DFT results

r2SCAN run on Mo₂InCuO₈ in C2/c, monoclinic, at 600 K finished: median speed (heat carriers along the best direction) = 2.0 km/s, median lifetime (heat carriers along the best direction) = 1.9 ps
r2SCAN+rVV10 run on PdCsTe in C2/m, monoclinic, at 300 K finished: median speed (heat carriers along the worst direction) = 0.98 km/s, median lifetime (heat carriers along the worst direction) = 11 ps
r2SCAN+rVV10 run on GaNaTe₂ in I4/mcm, tetragonal, at 300 K finished: median speed (heat carriers along the worst direction) = 1.2 km/s, median lifetime (heat carriers along the worst direction) = 4.7 ps
r2SCAN+rVV10 run on AuBiPb₂Te₂S₃ in Pmmn, orthorhombic, at 300 K finished: median speed (heat carriers along the worst direction) = 1.3 km/s, median lifetime (heat carriers along the worst direction) = 12 ps